Simulation summary

crystal, theory, remark, result
hexagonal Tm(0001) on cubic CoAl(111), r2SCAN+rVV10, -, work of separation W_sep 4.41 J/m^2; closest atomic contact across the interface 2.37 Å; contact potential across the interface -1.03 eV
rhombohedral Sb(0001) on rhombohedral Ti₂O₃(0001), r2SCAN+rVV10, -, work of separation W_sep 1.29 J/m^2; closest atomic contact across the interface 2.77 Å; contact potential across the interface 0.95 eV
"Pnma Ir2Si(001) on Fd-3m Si(110), fit 2", r2SCAN+rVV10, this method failed a lab check: work of separation, work of separation W_sep 3.86 J/m^2
Au(111) on SrHfO3(001) (orthorhombic perovskite structure), r2SCAN+rVV10, this method failed a lab check: a work of adhesion's change between two substrates, work of separation W_sep 0.85 J/m^2; metal–substrate work of adhesion W_a (not exceeding 2σ_metal) 0.85 J/m^2; contact angle 108 °